DFT results

[PBE0] monoclinic ZrO2 (P21/c), Nb on Zr's site next to interstitial H: double donor level (+2/+1) above Ev = 3.97 eV, donor level (+1/0) above Ev = 4.02 eV, acceptor level (0/-1) above Ev = 4.58 eV, double acceptor level (-1/-2) above Ev = 5.15 eV
[r2SCAN] SrLi2GeS4 (I-42m, #121): bulk modulus = 45 GPa
[r2SCAN] Ag8CuMg15Ga7SnS32 (P1), (110) surface: γ_surf = 0.59 J/m^2
[r2SCAN] Ag12Au3Ga (P4/mmm): cell volume per atom = 17.2 A^3/atom
[r2SCAN+rVV10] LiBr(100)/cubic CdSe(100) interface: interfacial work of separation = 0.26 J/m^2, d_min (film–substrate) = 2.82 Å, interface dipole Δ = -0.49 eV
[r2SCAN] AuPt4Y (F-43m, #216): average Bader volume of Y = 13.7 Å3, average Bader volume of Pt = 18.0 Å3, average Bader volume of Au = 20.4 Å3
[r2SCAN] NaSm3GeS7 (P63), at 300 K: force from third-order IFCs as % of that from second-order IFCs at classical thermal displacements = 17, four-phonon percentage of the total scattering rate of heat-carrying phonons = 6, tunnelling contribution as a percentage of thermal conductivity = 10
[r2SCAN] Zn2Rh4FeTi (P4/mmm, #123): bulk modulus = 211 GPa
[HSE06] MnLiNa2H6 (Fm-3m, #225): computed VBM–CBM gap = 2.74 eV
[r2SCAN] Ir3Mn2La (P6/mmm, #191): interband part of Im ε(ω) at a photon energy of 3 eV = 16, interband part of Im ε(ω) at a photon energy of 5 eV = 7.5
[SCAN] Zn3NiO4 (Cmmm) (remark: not the ground state; doubtful: it includes the strain energy of another functional's geometry): ΔHf = -1.49 eV/atom
[HSE06] Cs2TlAs7 (P212121): computed lowest direct bandgap = 1.24 eV